Calculated properties

1. cubic ordered Ta0.5Nb0.5Mo in Fm-3m, #225: PBE volume 16.8 Å³ per atom
2. tetragonal HgK2O2 in I4/mmm, #139: PBEsol calculated band gap 2.06 eV
3. BaCaGe in Pnma: HSE06 calculated Eg^dir 0.67 eV
4. tetragonal F5K2Mn in P4/mmm, #123: r²SCAN+U+rVV10 ΔEf -2.98 eV/atom
5. rhombohedral AlBNP in R3m, #160: PBE+D3(BJ) calculated band gap 0.78 eV
6. B2 AlRu: WC mean density of states in a window of roughly ±0.2 eV centred on EF 0.797 states/eV per atom, average electron speed at the Fermi level 5.544 10⁵ m/s
7. cubic AgCu3S4Ti in P-43m, #215: PBE calculated Eg^dir 1.71 eV
8. L12 ScGa3 in Pm-3m: PBE ΔEf -0.50 eV/atom